Calculated properties

Ti2TaGe2 (P4/mbm) was studied in optB88-vdW, where its volume of the conventional unit cell (Z = 2) equals 164.2 Å³.
Within r2SCAN, BaSr3In2O6Cl2 (P21, monoclinic) is found to have a volume of the conventional unit cell of 499.8 Å³ and a number of formula units Z of 2.
KSnP (P63mc, hexagonal) was studied in PET-OMAD-S+D3(BJ) (machine-learned potential), where its volume of the conventional unit cell equals 163.0 Å³ and its number of atoms in the cell equals 6.
Ba2MgS2Br2 (Fmmm, orthorhombic) was studied in PBEsol, where its volume of the conventional unit cell equals 792.1 Å³ and its number of formula units Z equals 4.
MgZn4O5 (I4/m) was studied in SevenNet-l3i5 (machine-learned potential), where its volume of the conventional unit cell equals 202.1 Å³ and its number of atoms in the cell equals 20.
NaYbS2 (R-3m, rhombohedral) was studied in revPBE+D3, where its volume of the conventional unit cell (hexagonal axes, Z = 3) equals 252.5 Å³.
Within r2SCAN, SnOF2 (C2/c, monoclinic) is found to have a volume of the conventional unit cell of 217.9 Å³, a number of formula units Z of 4 and a volume per atom of 13.62 Å³.
AgTlGeF6 (P312) was studied in r2SCAN, where its volume of the conventional unit cell equals 160.6 Å³ and its number of atoms in the cell equals 9.